Within HSE06 + SOC, p-type transport in RbSn2Cl5 (I4/mcm) is found to have a (S²σ/τ)_max at T = 300 K of 14 ×10¹⁰ W/(m K² s), a (S²σ/τ)_max at T = 600 K of 18 ×10¹⁰ W/(m K² s) and a (S²σ/τ)_max at T = 900 K of 18 ×10¹⁰ W/(m K² s).

Holes in alpha-GeSe (Pnma) was studied in r2SCAN + SOC (remark: The undoped crystal's own electrons and holes change the coefficient by 10 μV/K or more up to 10¹⁸ per cm³ at 900 K, and the second set's often at heavier doping and lower temperature too. Those values hang on the gap, and on giving electrons and holes the same relaxation time. r2SCAN usually makes a gap too narrow. HSE06 gives these bands a gap of 1.34 eV), where its (S²σ/τ)_max at T = 300 K equals 11 ×10¹⁰ W/(m K² s), its (S²σ/τ)_max at T = 600 K equals 33 ×10¹⁰ W/(m K² s) and its (S²σ/τ)_max at T = 900 K equals 53 ×10¹⁰ W/(m K² s).

Within r2SCAN + SOC, p-type transport in α-CdCrO4 is found to have a (S²σ/τ)_max at T = 300 K of 8.1 ×10¹⁰ W/(m K² s), a (S²σ/τ)_max at T = 600 K of 24 ×10¹⁰ W/(m K² s) and a (S²σ/τ)_max at T = 900 K of 35 ×10¹⁰ W/(m K² s).

Holes in CuPN2 (I-42d) was studied in r2SCAN + SOC, where its (S²σ/τ)_max at T = 300 K equals 22 ×10¹⁰ W/(m K² s), its (S²σ/τ)_max at T = 600 K equals 24 ×10¹⁰ W/(m K² s) and its (S²σ/τ)_max at T = 900 K equals 21 ×10¹⁰ W/(m K² s).

Within r2SCAN + SOC, electrons in Rb2(OH)Br (P21/m) is found to have a (S²σ/τ)_max at T = 300 K of 2.6 ×10¹⁰ W/(m K² s), a (S²σ/τ)_max at T = 600 K of 7.3 ×10¹⁰ W/(m K² s) and a (S²σ/τ)_max at T = 900 K of 13 ×10¹⁰ W/(m K² s).

Within HSE06 + SOC, p-type transport in PtSi3P2 (P1) is found to have a (PF/τ)_max (300 K, abs(S) ≥ 100 μV/K) of 9.8 ×10¹⁰ W/(m K² s).

Within r2SCAN + SOC, electron carriers in AgGa3As2Se2 (P-4m2) (remark: The undoped crystal's own electrons and holes change the coefficient by 10 μV/K or more up to 10¹⁸ per cm³ at 900 K, and the second set's often at heavier doping and lower temperature too. Those values hang on the gap, and on giving electrons and holes the same relaxation time. r2SCAN usually makes a gap too narrow. HSE06 gives these bands a gap of 0.87 eV) is found to have a (S²σ/τ)_max at T = 300 K of 0.96 ×10¹⁰ W/(m K² s), a (S²σ/τ)_max at T = 600 K of 4.2 ×10¹⁰ W/(m K² s) and a (S²σ/τ)_max at T = 900 K of 12 ×10¹⁰ W/(m K² s).

Electron carriers in Th3P4-type Th3Sb4 was studied in HSE06 + SOC, where its (PF/τ)_max (600 K, abs(S) ≥ 100 μV/K) equals 8.7 ×10¹⁰ W/(m K² s) and its (PF/τ)_max (900 K, abs(S) ≥ 100 μV/K) equals 18 ×10¹⁰ W/(m K² s).